{"formula": "monoclinic C₁₀H₁₂O₃", "sg": "No. 4", "xc": "r²SCAN+rVV10 shifted to the HSE06 gap", "threshold energy for direct absorption of 1 per micrometer [eV]": 5.33, "theoretical E_onset − E_g [eV]": 0.21, "threshold energy for direct absorption of 10 per micrometer [eV]": 5.43, "optical absorption coefficient for vertical transitions at a wavelength of 589 nm [per μm]": 0.00, "photovoltaic efficiency limit of a 0.5 μm film from direct optical transitions [%]": 0.0}
{"formula": "trigonal CsNaSnBr₆", "sg": "No. 149", "xc": "r²SCAN+rVV10 shifted to the HSE06 gap", "threshold energy for direct absorption of 1 per micrometer [eV]": 3.38, "theoretical E_onset − E_g [eV]": 0.17, "threshold energy for direct absorption of 10 per micrometer [eV]": 3.72, "optical absorption coefficient for vertical transitions at a wavelength of 589 nm [per μm]": 0.00, "photovoltaic efficiency limit of a 0.5 μm film from direct optical transitions [%]": 1.8}
{"formula": "orthorhombic InTaO₄", "sg": "No. 65", "xc": "r²SCAN shifted to the HSE06 gap", "threshold energy for direct absorption of 1 per micrometer [eV]": 4.85, "theoretical E_onset − E_g [eV]": 0.70, "threshold energy for direct absorption of 10 per micrometer [eV]": 5.84, "optical absorption coefficient for vertical transitions at a wavelength of 589 nm [per μm]": 0.00, "photovoltaic efficiency limit of a 0.5 μm film from direct optical transitions [%]": 0.0}
{"formula": "tetragonal K₂Pa₂O₅F₂", "sg": "No. 139", "xc": "r²SCAN shifted to the HSE06 gap", "threshold energy for direct absorption of 1 per micrometer [eV]": 5.31, "theoretical E_onset − E_g [eV]": 0.58, "threshold energy for direct absorption of 10 per micrometer [eV]": 5.59, "optical absorption coefficient for vertical transitions at a wavelength of 589 nm [per μm]": 0.00, "photovoltaic efficiency limit of a 0.5 μm film from direct optical transitions [%]": 0.0}
{"formula": "trigonal InGaThBr₆", "sg": "No. 163", "xc": "r²SCAN+rVV10 shifted to the HSE06 gap", "threshold energy for direct absorption of 1 per micrometer [eV]": 3.91, "theoretical E_onset − E_g [eV]": 0.43, "threshold energy for direct absorption of 10 per micrometer [eV]": 4.24, "optical absorption coefficient for vertical transitions at a wavelength of 589 nm [per μm]": 0.00, "photovoltaic efficiency limit of a 0.5 μm film from direct optical transitions [%]": 0.2}
{"formula": "tetragonal Li₂CdZrF₈", "sg": "No. 82", "xc": "r²SCAN shifted to the HSE06 gap", "threshold energy for direct absorption of 1 per micrometer [eV]": 8.29, "theoretical E_onset − E_g [eV]": 0.03, "threshold energy for direct absorption of 10 per micrometer [eV]": 8.65, "optical absorption coefficient for vertical transitions at a wavelength of 589 nm [per μm]": 0.00, "photovoltaic efficiency limit of a 0.5 μm film from direct optical transitions [%]": 0.0}
{"formula": "orthorhombic Ca₂(PO₄)Cl", "sg": "No. 57", "xc": "r²SCAN shifted to the HSE06 gap", "threshold energy for direct absorption of 1 per micrometer [eV]": 7.16, "theoretical E_onset − E_g [eV]": 0.14, "threshold energy for direct absorption of 10 per micrometer [eV]": 8.13, "optical absorption coefficient for vertical transitions at a wavelength of 589 nm [per μm]": 0.00, "photovoltaic efficiency limit of a 0.5 μm film from direct optical transitions [%]": 0.0}
{"formula": "Ba2CeUO6", "sg": "I4/m", "xc": "r²SCAN+U shifted to the HSE06 gap", "threshold energy for direct absorption of 1 per micrometer [eV]": 3.09, "theoretical E_onset − E_g [eV]": 0.40, "threshold energy for direct absorption of 10 per micrometer [eV]": 6.29, "optical absorption coefficient for vertical transitions at a wavelength of 589 nm [per μm]": 0.00, "photovoltaic efficiency limit of a 0.5 μm film from direct optical transitions [%]": 2.1}
{"formula": "hexagonal La₂Si₃O₉", "sg": "No. 176", "xc": "r²SCAN shifted to the HSE06 gap", "threshold energy for direct absorption of 1 per micrometer [eV]": 6.49, "theoretical E_onset − E_g [eV]": 0.38, "threshold energy for direct absorption of 10 per micrometer [eV]": 7.12, "optical absorption coefficient for vertical transitions at a wavelength of 589 nm [per μm]": 0.00, "photovoltaic efficiency limit of a 0.5 μm film from direct optical transitions [%]": 0.0}
{"formula": "tetragonal CsK₂MnBr₅", "sg": "No. 140", "xc": "r²SCAN+U+rVV10 shifted to the HSE06 gap", "threshold energy for direct absorption of 1 per micrometer [eV]": 5.00, "theoretical E_onset − E_g [eV]": 0.18, "threshold energy for direct absorption of 10 per micrometer [eV]": 5.25, "optical absorption coefficient for vertical transitions at a wavelength of 589 nm [per μm]": 0.00, "photovoltaic efficiency limit of a 0.5 μm film from direct optical transitions [%]": 0.0}
{"formula": "triclinic C₂₇H₂₄FeN₂", "sg": "No. 1", "xc": "r²SCAN+rVV10 shifted to the HSE06 gap", "threshold energy for direct absorption of 1 per micrometer [eV]": 3.59, "theoretical E_onset − E_g [eV]": 0.06, "threshold energy for direct absorption of 10 per micrometer [eV]": 4.20, "optical absorption coefficient for vertical transitions at a wavelength of 589 nm [per μm]": 0.00, "photovoltaic efficiency limit of a 0.5 μm film from direct optical transitions [%]": 0.6}
{"formula": "orthorhombic RbBe₄(BO₃)₃", "sg": "No. 62", "xc": "r²SCAN shifted to the HSE06 gap", "threshold energy for direct absorption of 1 per micrometer [eV]": 7.57, "theoretical E_onset − E_g [eV]": 0.56, "threshold energy for direct absorption of 10 per micrometer [eV]": 8.84, "optical absorption coefficient for vertical transitions at a wavelength of 589 nm [per μm]": 0.00, "photovoltaic efficiency limit of a 0.5 μm film from direct optical transitions [%]": 0.0}